Calculated properties

r²SCAN+rVV10 predicts that RbLi₂AcSb₂ [P3̄m1, trigonal] has an energy above hull (E_hull) of 0.0 meV/atom, a cohesive energy Ec of 3.22 eV/atom, a D_calc of 4.98 g cm⁻³ and a DFT+SOC formation energy of -0.970 eV/atom.